DFT results

Compound, Space group, Functional, Result, measured
SrTi₂Nb₂O₆, P4/mmm, Boltzmann equation in r2SCAN, "share of the lattice thermal conductivity that is tunnelling between modes at 300 K by the Boltzmann equation in r2SCAN 5.97 %; mean width of the phonons, as a share of their frequency, at 300 K by the Boltzmann equation in r2SCAN 2.57 %", -
chalcopyrite CdSnP₂, -, Boltzmann equation in r2SCAN+rVV10, "share of the lattice thermal conductivity that is tunnelling between modes at 300 K by the Boltzmann equation in r2SCAN 0.61 %; ratio of the best direction's lattice thermal conductivity to the worst's at 300 K by the Boltzmann equation in r2SCAN 1.02; lattice thermal conductivity in its worst direction at 300 K by the Boltzmann equation in r2SCAN 16.57 W/(m K); mean width of the phonons, as a share of their frequency, at 300 K by the Boltzmann equation in r2SCAN 0.48 %; mean lattice thermal conductivity in r2SCAN with dispersion forces at 300 K 16.7 W/(m K)", "thermal conductivity 14 W/(m K) (chalcopyrite, 300 K)"